Calculated properties

- WC-type SeZr: r2SCAN volume of the unit cell 40.24 Å³, number of atoms in the cell 2, volume per atom 20.12 Å³
- Au₃In₄ (No. 166): r2SCAN volume of the unit cell (hexagonal axes) 478.9 Å³, number of atoms in the cell 21
- CaF2-type NiSi₂: rSCAN volume of the unit cell (12 atoms) 156.1 Å³
- As₄PdSr₃ (No. 71): MACE-MPA-0 (machine-learned potential) volume of the unit cell (16 atoms) 438.9 Å³
- Li2TbGa (Fm-3m): r2SCAN volume of the unit cell 285.6 Å³, number of formula units Z 4, volume per atom 17.85 Å³
- BaI₂OPb (No. 12): r2SCAN+rVV10 volume of the unit cell 686.6 Å³, number of formula units Z 4
- Zr2Zn (I4/mmm): r2SCAN+rVV10 volume of the unit cell 121.1 Å³, number of formula units Z 2
- HfLa₂O₅ (No. 63): PBEsol volume of the unit cell 551.7 Å³, number of formula units Z 4, volume per atom 17.24 Å³
- γ-TiH (P42/mmc): LDA volume of the unit cell (Z = 2) 37.68 Å³
- BaCaGe (P4/nmm): r2SCAN+rVV10 volume of the unit cell 201.1 Å³, number of formula units Z 2
- MoSTe (No. 8): r2SCAN+D3(BJ) volume of the unit cell 396.0 Å³, number of atoms in the cell 18
- Ga2NAs (P-4m2): SevenNet-l3i5+D3(BJ) (machine-learned potential) (remark: doubtful: it relaxed to a cell whose proportions differ from the given one's by over 8%) volume of the unit cell 130.7 Å³, number of atoms in the cell 8